Simulation summary

At the DFT-r2SCAN level, tetragonal Rh4Zr3Hf in P4/mmm, tetragonal shows a R(450 nm) of 34 %, a R(550 nm) of 38 %, a R(633 nm) of 50 % and a R(650 nm) of 52 %.